Computed values

| formula | symmetry | system | method | frequency ω at which the normalized cumulative κL reaches 50% [cm-1] | frequency ω at which the normalized cumulative κL reaches 90% [cm-1] |
|---|---|---|---|---|---|
| Pt2SnO6 | C2/m | T = 600 K | r2SCAN+rVV10 | 105 | 218 |